First-principles data

formula	symmetry	system	method	electronic heat capacity coefficient γ [mJ/(mol K²)]
Nb3Co2Ge4	C2/m	-	PBEsol+DMFT	32.706
Fe3B (triiron boride)	Pnma	+1% axial strain in the [001] direction	PBEsol+DMFT	45.08
Cr3W	Fm-3m	(110) face, 4.1 Å slab	PBEsol+DMFT	18.828
Li2RuO3 (lithium ruthenate)	C2/m	C2 chemical order, 50% hetero-pairs	PBEsol+DMFT	25.344
Zr3IrCuNiAl3	P-6	-	PBEsol+DMFT	6.471
TiNi (nitinol)	P4/nmm	-	PBEsol+DMFT	7.854
Ir2Fe	P-3m1	-	PBEsol+DMFT	27.681
Rh4TiMg3	P4/mmm	-	PBEsol+DMFT	8.056
Mo2TiSi2C5	P3m1	-	PBEsol+DMFT	9.91
OsMnSi2	P21	at 12 gigapascals	PBEsol+DMFT	10.576
PtMo	P21/m	-	PBEsol+DMFT	4.684
Al6Fe5	Immm	biaxial ε_∥ = +0.5%, (010) plane	PBEsol+DMFT	112.3
CoCuLuAsP	C2221	-	PBEsol+DMFT	4.470
IrTi3Sc2	R-3m	-	PBEsol+DMFT	55.362
CoPt2	Cmcm	(001) surface, 7.6 Å film	PBEsol+DMFT	63.84
RuSrBa2S6	I4/m	-	PBEsol+DMFT	3.60